First-principles data

CeTeCl (P4/nmm), at 600 K by r²SCAN+rVV10 -> upper cut-off frequency enclosing 50% of the integrated spectral thermal conductivity κ(ω) 65 1/cm, upper cut-off frequency enclosing 90% of the integrated spectral thermal conductivity κ(ω) 185 1/cm
MgMoO4·H2O (P-1, no. 2), H_i defect, at the defect's most favorable μ limit by r²SCAN with HSE06 band edges -> formation energy at the VBM for charge state +1 -2.38 eV, formation energy at the VBM for charge state 0 1.86 eV, formation energy at the VBM for charge state -1 6.75 eV
ZrIr2Zn (P4/mmm, no. 123) by LAK (remark: doubtful) -> mean Fermi velocity ⟨v_F⟩ 5.880 10⁵ m/s
CuS2F (C2221, no. 20), conduction electrons by r²SCAN with spin–orbit coupling (remark: The undoped crystal's own electrons and holes change the coefficient by 10 μV/K or more up to 10²¹ per cm³ at 300 K, up to 10²¹ at 600 K and up to 10²¹ at 900 K, and the second set's often at heavier doping and lower temperature too. Those values hang on the overlap, and on giving electrons and holes the same relaxation time. r2SCAN can close a real gap. HSE06 gives these bands no gap) -> peak relaxation-time-normalized power factor at room temperature 0.33 ×10¹⁰ W/(m K² s), peak relaxation-time-normalized power factor at 600 K 1.3 ×10¹⁰ W/(m K² s), peak relaxation-time-normalized power factor at 900 K 3.0 ×10¹⁰ W/(m K² s)
lithium ditungstate (P-1, no. 2), Nb_W defect, site multiplicity 2, Wyckoff letter i, coordinates 0.19, 0.95, 0.84 by HSE06 -> (2+/+) thermodynamic transition level above the valence band edge 0.81 eV, (2+/+) thermodynamic transition level below the conduction band edge 4.30 eV, (+/−) thermodynamic transition level above the valence band edge 1.44 eV, (+/−) thermodynamic transition level below the conduction band edge 3.67 eV
Sc3SiSe2 (Immm) by r²SCAN -> bulk modulus B_0 84 GPa
melt-quenched amorphous Hf-Al-Zr-O-N (cation ratio Hf:Al:Zr = 80:15:5, N/(N+O) = 0.27) by r²SCAN (remark: a learned potential made the glass) -> ε_s 21.773
Er3CuSnS7 (P63), Er on Sn's site by r²SCAN with HSE06 band edges (remark: further charges may be stable) -> number of unpaired spins in the 0 charge state (4f electrons not counted) 1, number of unpaired spins in the -1 charge state (4f electrons not counted) 0.00